1. rhombohedral MgCd$_2$Hg$_2$Se$_5$ (space group R3m): DFT (PBEsol) ΔH$_f$ -0.54 eV/atom